Computed values

When Sc3Zn3N (Fd-3m) is calculated with r2SCAN, the lowest energy change on exchanging the positions of two dissimilar atoms is 3.83 eV.
We ran r2SCAN on tetragonal Li4HfS4 (#121) and found that its lowest energy change on exchanging the positions of two dissimilar atoms is 1.95 eV.
We ran r²SCAN+rVV10 on Ag2HgSiTeSe3 (Cm) and found that its lowest energy change on exchanging the positions of two dissimilar atoms is 0.01 eV.
When orthorhombic CsCuThSe3 (#63) (elements: metals) is calculated with HSE06 (remark: another defect is cheaper), the lowest energy change on exchanging the positions of two dissimilar atoms is 2.54 eV.